Calculated properties

Formula, Symmetry, Theory, Absolute value of eQV_zz/h at the niobium nucleus [MHz], Highest ν_NQR(Nb) [MHz]
HfTi4Nb, P21/m, r²SCAN, 38.3, 6.32